First-principles data

monoclinic Br₈RaTl₂ in C2/m, no. 12 | r2SCAN+rVV10 shifted to the HSE06 gap | refractive index n (λ → ∞) 2.01 | electronic part of the relative permittivity (ε_el) 4.05 | real refractive index (589 nm) 2.17 | birefringence in the long-wavelength limit 0.152 | Δn at 589 nm 0.186 | lowest photon energy with direct absorption coefficient α_dir ≥ 1 μm⁻¹ 2.49 eV
monoclinic rubidium tetraiodozincate in P2₁/m, no. 11 | r2SCAN+rVV10 shifted to the HSE06 gap | refractive index n (λ → ∞) 1.86 | electronic part of the relative permittivity (ε_el) 3.46 | real refractive index (589 nm) 1.91 | birefringence in the long-wavelength limit 0.010 | Δn at 589 nm 0.010 | V-number 24
monoclinic Na₅O₅U in C2/m, no. 12 | r2SCAN+U shifted to the HSE06 gap | refractive index n (λ → ∞) 1.74 | electronic part of the relative permittivity (ε_el) 3.04 | real refractive index (589 nm) 1.78 | birefringence in the long-wavelength limit 0.045 | Δn at 589 nm 0.045 | V-number 29
tetragonal Ag₂GeMnS₄ in I-4, no. 82 | r2SCAN shifted to the HSE06 gap | refractive index n (λ → ∞) 2.47 | electronic part of the relative permittivity (ε_el) 6.09 | real refractive index (589 nm) 2.70 | birefringence in the long-wavelength limit 0.026 | Δn at 589 nm 0.020 | lowest photon energy with direct absorption coefficient α_dir ≥ 1 μm⁻¹ 2.35 eV
Tl3PaU3S8 in R-3m | r2SCAN+rVV10 shifted to the HSE06 gap | refractive index n (λ → ∞) 3.29 | electronic part of the relative permittivity (ε_el) 10.8 | real refractive index (589 nm) 2.05 | birefringence in the long-wavelength limit 0.924 | Δn at 589 nm 0.867 | lowest photon energy with direct absorption coefficient α_dir ≥ 1 μm⁻¹ 0.83 eV
rhombohedral As₂GeTe₄ in R-3m, no. 166 | r2SCAN+rVV10 shifted to the HSE06 gap | refractive index n (λ → ∞) 7.83 | electronic part of the relative permittivity (ε_el) 61.4 | real refractive index (589 nm) 4.67 | birefringence in the long-wavelength limit 0.691 | Δn at 589 nm 0.784 | lowest photon energy with direct absorption coefficient α_dir ≥ 1 μm⁻¹ 0.67 eV
triclinic C₁₇H₁₅ClO₂S in P-1, no. 2 | r2SCAN+rVV10 shifted to the HSE06 gap | refractive index n (λ → ∞) 1.80 | electronic part of the relative permittivity (ε_el) 3.23 | real refractive index (589 nm) 1.85 | birefringence in the long-wavelength limit 0.168 | Δn at 589 nm 0.192 | V-number 21
Rb2TeI2Br4 in I4/m | r2SCAN+rVV10 shifted to the HSE06 gap | refractive index n (λ → ∞) 2.30 | electronic part of the relative permittivity (ε_el) 5.27 | real refractive index (589 nm) 2.62 | birefringence in the long-wavelength limit 0.260 | Δn at 589 nm 0.534 | lowest photon energy with direct absorption coefficient α_dir ≥ 1 μm⁻¹ 2.64 eV
orthorhombic P₃Tc in Pnma, no. 62 | r2SCAN shifted to the HSE06 gap | refractive index n (λ → ∞) 4.11 | electronic part of the relative permittivity (ε_el) 16.9 | real refractive index (589 nm) 4.47 | birefringence in the long-wavelength limit 0.298 | Δn at 589 nm 0.428 | lowest photon energy with direct absorption coefficient α_dir ≥ 1 μm⁻¹ 0.98 eV
LaZr3F15 in R3m | r2SCAN shifted to the HSE06 gap | refractive index n (λ → ∞) 1.53 | electronic part of the relative permittivity (ε_el) 2.35 | real refractive index (589 nm) 1.54 | birefringence in the long-wavelength limit 0.016 | Δn at 589 nm 0.017 | V-number 75
triclinic C₃₂H₃₆Br₂N₄ in P-1, no. 2 | r2SCAN+rVV10 shifted to the HSE06 gap | refractive index n (λ → ∞) 2.18 | electronic part of the relative permittivity (ε_el) 4.77 | birefringence in the long-wavelength limit 0.913 | Δn at 589 nm 0.906 | lowest photon energy with direct absorption coefficient α_dir ≥ 1 μm⁻¹ 1.67 eV | theoretical absorption onset relative to the band gap 0.14 eV
FrPuO4 in P4/mmm | r2SCAN shifted to the HSE06 gap | refractive index n (λ → ∞) 2.26 | electronic part of the relative permittivity (ε_el) 5.09 | real refractive index (589 nm) 2.49 | birefringence in the long-wavelength limit 0.262 | Δn at 589 nm 0.515 | lowest photon energy with direct absorption coefficient α_dir ≥ 1 μm⁻¹ 2.70 eV
orthorhombic CdCsF₆Rh in Imma, no. 74 | r2SCAN shifted to the HSE06 gap | refractive index n (λ → ∞) 1.59 | electronic part of the relative permittivity (ε_el) 2.54 | real refractive index (589 nm) 1.62 | birefringence in the long-wavelength limit 0.060 | Δn at 589 nm 0.089 | V-number 28
orthorhombic H₆NO₂P in Cmme, no. 67 | r2SCAN+rVV10 shifted to the HSE06 gap | refractive index n (λ → ∞) 1.61 | electronic part of the relative permittivity (ε_el) 2.60 | real refractive index (589 nm) 1.63 | birefringence in the long-wavelength limit 0.021 | Δn at 589 nm 0.020 | V-number 60
orthorhombic AlSbSr₂Te₅ in Cmc2₁, no. 36 | r2SCAN+rVV10 shifted to the HSE06 gap | refractive index n (λ → ∞) 3.20 | electronic part of the relative permittivity (ε_el) 10.2 | real refractive index (589 nm) 4.52 | birefringence in the long-wavelength limit 0.187 | Δn at 589 nm 1.335 | lowest photon energy with direct absorption coefficient α_dir ≥ 1 μm⁻¹ 1.92 eV
tetragonal Cl₆NbTl₂ in I4/mmm, no. 139 | r2SCAN+rVV10 shifted to the HSE06 gap | refractive index n (λ → ∞) 2.06 | electronic part of the relative permittivity (ε_el) 4.23 | real refractive index (589 nm) 2.13 | birefringence in the long-wavelength limit 0.075 | Δn at 589 nm 0.091 | lowest photon energy with direct absorption coefficient α_dir ≥ 1 μm⁻¹ 2.99 eV